Calculated properties

## HfZr2Au6 (space group C2/m)
DFT-r2SCAN results
ε″ (interband, 3 eV): 14
ε″ (interband, 5 eV): 14

## AgZn4Ga3 (space group C2/m)
DFT-r2SCAN results
ε″ (interband, 3 eV): 11
ε″ (interband, 5 eV): 2.4

## Ta4Ru5In (space group P4/mmm)
DFT-r2SCAN results
ε″ (interband, 3 eV): 27
ε″ (interband, 5 eV): 14

## AgHf2Rh2 (space group P4/mbm)
DFT-r2SCAN results
ε″ (interband, 3 eV): 14
ε″ (interband, 5 eV): 11

## BaMg3Ga2 (space group Immm)
DFT-r2SCAN results
ε″ (interband, 3 eV): 15
ε″ (interband, 5 eV): 2.8

## Mo5Ta4W (space group P4/mmm)
DFT-r2SCAN results
ε″ (interband, 3 eV): 19
ε″ (interband, 5 eV): 18

## CaNiP2Pd (space group I-4m2)
DFT-r2SCAN results
ε″ (interband, 3 eV): 12
ε″ (interband, 5 eV): 6.5

## AuCu3Y2 (space group Imm2)
DFT-r2SCAN results
ε″ (interband, 3 eV): 7.1
ε″ (interband, 5 eV): 5.9

## AsBi3La8Te4 (space group R-3m)
r²SCAN+rVV10 results
ε″ (interband, 3 eV): 9.1
ε″ (interband, 5 eV): 9.7

## BiCa3P (space group P2/m)
r²SCAN+rVV10 results
ε″ (interband, 3 eV): 10
ε″ (interband, 5 eV): 6.8

## Y6In2C (space group Fm-3m)
DFT-r2SCAN results
ε″ (interband, 3 eV): 10
ε″ (interband, 5 eV): 8.8

## B24K3Lu (space group Amm2)
DFT-r2SCAN results
ε″ (interband, 3 eV): 5.3
ε″ (interband, 5 eV): 6.4

## SrPt2Cu3 (space group P6/mmm)
DFT-r2SCAN results
ε″ (interband, 3 eV): 9.0
ε″ (interband, 5 eV): 5.0

## MgNiSi (space group P4/nmm)
DFT-r2SCAN results
ε″ (interband, 0.5 eV): 57
ε″ (interband, 0.75 eV): 30
ε″ (interband, 1 eV): 20
ε″ (interband, 1.25 eV): 9.7
ε″ (interband, 1.5 eV): 6.4
ε″ (interband, 2 eV): 7.7

## AlCo5 (space group Cmmm)
DFT-r2SCAN results
ε″ (interband, 3 eV): 13
ε″ (interband, 5 eV): 5.3

## RbLi4Cu3F12 (space group Im-3)
DFT-r2SCAN results
ε″ (interband, 3 eV): 0.11
ε″ (interband, 5 eV): 2.6

## SrCo3Ge2 (space group P63/mmc)
DFT-r2SCAN results
ε″ (interband, 0.5 eV): 63
ε″ (interband, 0.75 eV): 30
ε″ (interband, 1 eV): 37
ε″ (interband, 1.25 eV): 25
ε″ (interband, 1.5 eV): 21
ε″ (interband, 2 eV): 12

## As3Ru2 (space group C2/m)
DFT-r2SCAN results
ε″ (interband, 3 eV): 17
ε″ (interband, 5 eV): 16

## AgBa2Pd3Sb4 (space group P-4m2)
r²SCAN+rVV10 results
ε″ (interband, 3 eV): 9.5
ε″ (interband, 5 eV): 7.3

## CuNi3Si2Sr2 (space group P3m1)
DFT-r2SCAN results
ε″ (interband, 0.5 eV): 34
ε″ (interband, 0.75 eV): 12
ε″ (interband, 1 eV): 8.3
ε″ (interband, 1.25 eV): 9.0
ε″ (interband, 1.5 eV): 13
ε″ (interband, 2 eV): 9.4

## Ni3Ge (space group Fm-3m)
DFT-r2SCAN results
ε″ (interband, 3 eV): 8.1
ε″ (interband, 5 eV): 8.9

## Au4HfPd (space group C2/m)
DFT-r2SCAN results
ε″ (interband, 0.5 eV): 39
ε″ (interband, 0.75 eV): 35
ε″ (interband, 1 eV): 44
ε″ (interband, 1.25 eV): 36
ε″ (interband, 1.5 eV): 27
ε″ (interband, 2 eV): 17

## AlCu5 (space group Cmmm)
DFT-r2SCAN results
ε″ (interband, 0.5 eV): 63
ε″ (interband, 0.75 eV): 42
ε″ (interband, 1 eV): 13
ε″ (interband, 1.25 eV): 6.5
ε″ (interband, 1.5 eV): 3.7
ε″ (interband, 2 eV): 2.9

## Ag4Al2La3 (space group C2/m)
DFT-r2SCAN results
ε″ (interband, 0.5 eV): 73
ε″ (interband, 0.75 eV): 54
ε″ (interband, 1 eV): 39
ε″ (interband, 1.25 eV): 29
ε″ (interband, 1.5 eV): 22
ε″ (interband, 2 eV): 13